Computed values

AuCoS2 (R-3m) by r2SCAN -> molar heat capacity at constant volume at 50 K 22.0 J/(mol K), molar heat capacity at constant volume at 100 K 42.4 J/(mol K), molar heat capacity at constant volume at 200 K 73.2 J/(mol K), molar heat capacity at constant volume at 298 K 86.0 J/(mol K), molar heat capacity at constant volume at 600 K 96.0 J/(mol K), molar heat capacity at constant volume at 1000 K 98.4 J/(mol K)